DFT results

Crystal	Symmetry	Theory	Result
YSc2InN4	I-4m2	GGA-PBEsol	unit cell volume 197.3 Å³; number of formula units Z 2; volume per atom 12.33 Å³
Zr3GaN	Cmcm	optPBE-vdW	unit cell volume (20 atoms) 347.7 Å³; volume per atom 17.38 Å³